Calculated properties

With r²SCAN with HSE06 band edges, we obtain for alumina with a TaSi3 metal gate (remark: a learned potential made the glass; doubtful) a p-type Schottky barrier of 4.221 eV.

Calculations on RhHf [Pm-3m] with HSE12s yield a theoretical band-gap energy of 0.00 eV. As measured, RhHf (phase not stated) has a band gap of 0 eV (a metal, no gap).

Calculations on Hf2B2As [R-3m, #166] with r²SCAN, with independent particles yield a thin-film extinction coefficient (k) at λ = 193 nm of 2.27 and a n_film(193 nm) of 2.20.

With r²SCAN, we obtain for WBeB [P63/mmc, #194] a G of 229.8 GPa and a Young's modulus E of 544 GPa.